Simulation summary

Task: estimate the SevenNet-l3i5 (machine-learned potential) result for AlGa6Sb7 (R3).
Answer: elastic stiffness constant C44 15.40 GPa

Task: estimate the r2SCAN, from the elastic constants result for BiBaO2I (Cmcm).
Answer: longitudinal elastic wave velocity of the polycrystalline aggregate 3.10 km/s, shear-wave speed in the polycrystal 1.73 km/s and Debye temperature (TD) derived from the elastic tensor 189 K

Task: estimate the BLYP result for wurtzite lithium iodide (+1.5% shear strain between [11-20] and [0001]).
Answer: ΔE vs. the undeformed cell 0.127 meV/atom and shear stress component 0.082 GPa

Task: estimate the HSE06 result for Mo2LuCsO8 (P-3m1).
Answer: calculated minimum vertical gap between the valence and conduction bands 5.73 eV, D_calc 4.04 g/cm^3 and E_hull (compound itself excluded from the hull) -28 meV/atom

Q: What does MACE-MPA-0 (machine-learned potential) give for rutile-type rhodium dioxide (at 3 GPa)?
A: The V/N is 11 Å³/atom.

Q: What does PBEsol+DMFT at 600 K, paramagnetic give for orthorhombic perovskite RuPbO3 (Pnma)?
A: The m*/m_band (DMFT) is 2.1, the DMFT Sommerfeld coefficient per mole of formula units is 26.6 mJ/(mol K²), the maximum instantaneous local moment along a single axis (DMFT) is 1.76 Bohr magnetons, the maximum single-axis long-lived local moment of the paramagnetic phase from DMFT is 1.0 Bohr magnetons and the energy gap from paramagnetic DMFT is 0.0 eV.

Q: What does r2SCAN+rVV10 give for CrNaP2Se6 (C2) (remark: the magnetic order is undecided)?
A: The maximum magnetic moment on an individual atom is 2.89 Bohr magnetons, the μ_0M_s is 0.15 T and the energy of the lowest non-ferromagnetic order relative to the ferromagnetic state is 0.0 meV per magnetic atom.

Q: What does r2SCAN give for HfCuSi2 (P4/nmm)?
A: The compression modulus is 143 GPa.

Q: What does PBE give for WMoO6 (P4/mmm)?
A: The calculated smallest direct gap is 0.236 eV.

Task: estimate the r2SCAN result for Re2NdSi2 (Imma) (remark: 4f moments left out).
Answer: total magnetic moment per atom 0.0 Bohr magnetons per atom

Q: What does r2SCAN+rVV10 give for LiZnVS4 (I-4)?
A: The total magnetic moment per atom is 0.0 Bohr magnetons per atom.

Task: estimate the PBEsol with the coupling to phonons result for BiRh6SbAs3 (P-6m2).
Answer: linear specific heat coefficient 17.71 mJ/(mol K²)

Task: estimate the HSE06 result for Ag3TaS4 (P-43m).
Answer: calculated minimum vertical gap between the valence and conduction bands 3.30 eV

Q: What does r2SCAN+rVV10 give for MgP2O4F4 (I-4)?
A: The D_calc is 1.92 g/cm^3, the E_hull (compound itself excluded from the hull) is 28 meV/atom and the energy of cohesion is 4.96 eV/atom.

Q: What does r2SCAN give for IrLi2Si3 (P63/mmc)?
A: The D_calc is 5.70 g/cm^3, the E_hull (compound itself excluded from the hull) is -27 meV/atom, the energy of cohesion is 4.56 eV/atom and the DOS at EF is 0.24 per eV per atom.

Task: estimate the PBE result for InKCs2Sb2 (Ibam).
Answer: D_calc 4.08 g/cm^3, E_hull (compound itself excluded from the hull) -50 meV/atom and energy of cohesion 2.14 eV/atom